MgGa₂GeN₄ [I4̄2m] by HSE06 hybrid DFT => computed band gap 3.4 eV
amorphous Se-Sb-As-Te (31 at.% Sb, 26 at.% As and 11 at.% Te, balance Se) by r2SCAN+rVV10 (remark: a learned potential made the glass) => density 5.282 g/cm³, Young's modulus 20.620 GPa, mean coordination 2.710, mean bond length 2.652 Å, formation energy -0.037 eV/atom
Cs3GdSb2O6 [P-3m1] by HSE06 hybrid DFT => computed least direct gap 3.84 eV, computed band gap with spin-orbit coupling 3.74 eV
Ta-Ni-Al compound TaNiAl [Imma] by r2SCAN meta-GGA => density of states within about 0.2 eV of the Fermi level 0.791 states/eV per atom
copper(II) selenide [Cmcm] by r2SCAN meta-GGA => magnetic moment 0.0 μB per atom
Ca-Pd-Au compound CaPd₂Au₁₀ [Fmmm] by r2SCAN meta-GGA => computed band gap with spin-orbit coupling 0.00 eV
brownmillerite dicalcium aluminate, Ca_Al, site 4a at 0 0 0.49 by r2SCAN with HSE06 band edges (remark: further charges may be stable) => transition level above valence band (0/-1) 1.16 eV, transition level below conduction band (0/-1) 4.14 eV
Y-Ru-Al compound Y₂Ru₂Al [Cmce] by r2SCAN meta-GGA => mean Bader basin volume (Y) 15.8 Å³, mean Bader basin volume (Ru) 28.9 Å³, mean Bader basin volume (Al) 10.5 Å³
BaNiMo2O8 [R-3] by r2SCAN+U => rms displacement at 298 K (O, c) 0.121 Å, rms displacement at 298 K (O, perpendicular to c) 0.110 Å
Mn-Co-Sn compound MnCo₂Sn₃ [Cmmm] by r2SCAN+DMFT at 600 K with a fixed double counting => magnetic ions' share of the states at the poorer edge of the gap by DMFT, taken as 0 if there is no gap or a wide band sets it 0.00 %
hexagonal strontium aluminate [P6₃] by r2SCAN meta-GGA => mean Bader basin volume (Sr) 17.9 Å³, mean Bader basin volume (Al) 3.5 Å³, mean Bader basin volume (O) 17.8 Å³
yttrium scandium indium nitride YScIn₂N₄ [C2/m] by DFT (PBEsol) => elastic Debye temperature 531.4 K
amorphous silicon aluminum oxide (Si₀.₆₂Al₀.₃₈O₁.₈₁) by r2SCAN+rVV10 (remark: a learned potential made the glass) => density 2.330 g/cm³, Young's modulus 74.213 GPa, mean coordination of the cations 4.059, mean bond length 1.673 Å, formation energy -3.010 eV/atom
4H-SiC with an a-La₀.₆Dy₀.₄O₁.₅ overlayer by r2SCAN with hybrid band edges (remark: a learned potential made the glass; 4f levels left out) => hole barrier 1.979 eV
NaLiMgSiTe4 [Pc] by HSE06 hybrid DFT => volume 33 Å³ per atom
CdCl2-type nickel iodide by vdW-DF-cx (remark: in its own antiferromagnetic order) => magnetic moment 0.0 μB per atom
K4SiS4 [P42/nmc] by r2SCAN+rVV10 => elastic constant (C11) 38.7 GPa, elastic constant (C12) 25.7 GPa, elastic constant (C13) 16.1 GPa, elastic constant (C33) 39.8 GPa, elastic constant (C44) 8.6 GPa, elastic constant (C66) 23.4 GPa
manganese chromium selenide Mn₃CrSe₆ [R3] by r2SCAN meta-GGA => computed whole band gap of the insulating spin 1.28 eV
Ti₂SnGeO₈ [Cmmm] by r2SCAN meta-GGA => electron effective mass 0.69 electron masses
Ti-Nb compound Ti₅Nb [P6/mmm] by r2SCAN meta-GGA => volume 17 Å³ per atom
niobium oxide Nb₃O [R3̄c] by r2SCAN meta-GGA => volume 15 Å³ per atom
barium gold arsenide BaAu₂As₂ [P2₁/m] by HSE06 hybrid DFT => computed band gap with spin-orbit coupling 0.00 eV
yttrium iridium phosphide YIr₂P [I4₁/amd] by r2SCAN meta-GGA => interband ε2 (0.5 eV) 33, interband ε2 (0.75 eV) 28, interband ε2 (1 eV) 21, interband ε2 (1.25 eV) 25, interband ε2 (1.5 eV) 21, interband ε2 (2 eV) 20
titanium vanadium molybdenum carbide Ti₆VMoC₄ [R3m], v_C (q = 0) (next to 6 Ti), 24-atom cell by r2SCAN meta-GGA => mean outward shift of the defect site's first shell of neighbours 0.024 Å, largest shift of a host atom 0.107 Å
barium scandium zirconium oxide Ba₂ScZrO₆ [Fm3̄m] by r2SCAN meta-GGA (remark: without LO-TO splitting) => highest zone-center phonon 746 cm⁻¹
Ti-Nb-Ga compound Ti₃NbGa [P2₁/m] by r2SCAN meta-GGA => resistivity times mean free path along worst axis 23.2 ×10⁻¹⁶ Ω m², spin polarisation of current -11 %
(201̄)-oriented KTeOF₃ surface [P2₁], terminated by a half layer of F over K, Te, a half layer of F and O₂F₂, from the bulk band edges by r2SCAN meta-GGA => surface ionization energy 7.2 eV
AgAlSiS₄ [I4̄], conduction-band electrons by r2SCAN+SOC => Seebeck coefficient at 600 K (doping 1e+18 per cm³) -609 μV/K, Seebeck coefficient at 600 K (doping 1e+19 per cm³) -414 μV/K, Seebeck coefficient at 600 K (doping 1e+20 per cm³) -240 μV/K, Seebeck coefficient at 600 K (doping 1e+21 per cm³) -103 μV/K
Pu₃Br₃F₅ [P6̄2m] by r2SCAN+U => resistivity times mean free path along worst axis 907 ×10⁻¹⁶ Ω m², spin polarisation of current 100 %
Tl₂TcI₄Br₂ [C2/m] by r2SCAN+rVV10 shifted to the HSE06 gap => computed onset above band gap 0.32 eV, onset of direct absorption at 10 per μm 2.21 eV, direct absorption at 589 nm 4.2 per μm, efficiency of an ideal solar cell 0.5 μm thick by direct absorption 21.1 %
SnGe₂Si₂ [P1̄], Pb_Sn, 1 in 6 by PET-MAD-S 1.6 (machine-learned potential) => substitution energy 0.6 eV
CeBrCl₃ [C2/m] by r2SCAN+rVV10 => electron density of states mass 35 m_e, effective density of conduction states at 300 K 5.1e+21 per cm³, distance to the next conduction band 0.00 eV, hole mass 1.3 m_e, hole density of states mass 1.4 m_e, effective density of valence states at 300 K 4.1e+19 per cm³